First-principles data

crystal & symmetry & case & functional & remark & result \\
\hline
Nb2WMo & Pmmm & - & LAK & - & N(E) within ~0.2 eV of EF 0.661 states/eV per atom; ⟨vF⟩ 6.904 10⁵ m/s \\
Ag5Al2 & I4/mmm, tetragonal & pressurized to 5 GPa & DFT-r2SCAN & - & N(E) within ~0.2 eV of EF 0.214 states/eV per atom \\
TaSiP & P4/nmm, tetragonal & - & HSEsol & - & N(E) within ~0.2 eV of EF 0.175 states/eV per atom \\
Zr2Zn3 & Cmcm, orthorhombic & - & DFT-r2SCAN & - & N(E) within ~0.2 eV of EF 0.867 states/eV per atom \\
ZnTaNi2 & P4/mmm & on the lattice of MgTaNi2 & optB86b-vdW & - & N(E) within ~0.2 eV of EF 0.826 states/eV per atom; ⟨vF⟩ 3.142 10⁵ m/s \\
Ti2SiMoC4 & P3m1, trigonal & - & r2SCAN+SOC & - & N(E) within ~0.2 eV of EF 0.265 states/eV per atom \\
(100) CoNi3Al3 surface & Imm2, orthorhombic & 6.6-Å-thick slab & DFT-r2SCAN & doubtful & N(E) within ~0.2 eV of EF 0.665 states/eV per atom \\
VPd2Pt & P4/mmm & -2.4% biaxial strain in the (100) plane, other dimensions held & DFT (LDA) & - & N(E) within ~0.2 eV of EF 1.072 states/eV per atom; ⟨vF⟩ 2.329 10⁵ m/s; spin polarisation of the electronic states near the Fermi level 84.32 %; largest atomic spin magnetic moment 1.149 Bohr magnetons \\
MgZnGa & P6_3/mmc, hexagonal & - & AM05 & - & N(E) within ~0.2 eV of EF 0.310 states/eV per atom \\
SrCa2Ga & P4mm, tetragonal & - & DFT (LDA) & - & N(E) within ~0.2 eV of EF 0.841 states/eV per atom; ⟨vF⟩ 3.134 10⁵ m/s \\
CrIr2Rh & Ama2 & (010) surface, 9.3 Å film & DFT-PBEsol & - & N(E) within ~0.2 eV of EF 1.175 states/eV per atom; spin polarisation of the electronic states near the Fermi level 34.04 %; largest atomic spin magnetic moment 1.155 Bohr magnetons \\
YPdZnSi2 & I-4m2, tetragonal & - & vdW-DF3-opt2 & - & N(E) within ~0.2 eV of EF 0.205 states/eV per atom \\
PdAgO2 & Pmmm & +2% biaxial strain in the (001) plane, other dimensions held & DFT (LDA) & - & N(E) within ~0.2 eV of EF 0.448 states/eV per atom; ⟨vF⟩ 3.195 10⁵ m/s \\
AgLaZnIn2 & I4mm, tetragonal & in the MgLaZnIn2 lattice & AM05 & - & N(E) within ~0.2 eV of EF 0.533 states/eV per atom \\
ZrAuGa2 & P4/mmm, tetragonal & - & OFR2 & - & N(E) within ~0.2 eV of EF 0.353 states/eV per atom; ⟨vF⟩ 6.516 10⁵ m/s \\
NbAl3 & P4/mmm & - & OFR2 & - & N(E) within ~0.2 eV of EF 0.438 states/eV per atom; ⟨vF⟩ 5.751 10⁵ m/s \\
Sc2SbSe & R-3m, rhombohedral & - & DFT-HSE06 & - & N(E) within ~0.2 eV of EF 0.381 states/eV per atom; ⟨vF⟩ 6.128 10⁵ m/s \\
(110) Hf3Pd5 surface & P4/mmm, tetragonal & 7.2-Å-thick slab & DFT-PBEsol & doubtful & N(E) within ~0.2 eV of EF 0.566 states/eV per atom \\
In2Al2NSb3 & P3m1 & - & LAK & - & N(E) within ~0.2 eV of EF 0.123 states/eV per atom \\
Y5GaAl4 & P4/mmm & - & OFR2 & - & N(E) within ~0.2 eV of EF 0.373 states/eV per atom \\
BaAg2Sn & R-3m, rhombohedral & - & DFT-PBEsol & - & N(E) within ~0.2 eV of EF 0.334 states/eV per atom; ⟨vF⟩ 6.966 10⁵ m/s; G_VRH 21.21 GPa; VRH Young's modulus 54.67 GPa; C11 96.59 GPa; C12 39.74 GPa \\
C54 titanium digermanide & - & uniaxial [010] strain of +3%, laterally clamped & DFT-PBEsol & - & N(E) within ~0.2 eV of EF 0.373 states/eV per atom; strain energy Es 9.418 meV/atom; applied uniaxial stress (σ > 0 for tension) 6.701 GPa \\
Re2MoTe6 & C2/m, monoclinic & - & r2SCAN+rVV10 & - & N(E) within ~0.2 eV of EF 0.608 states/eV per atom \\
SrMg2Si2 & I4/mmm, tetragonal & - & WC & - & N(E) within ~0.2 eV of EF 0.328 states/eV per atom \\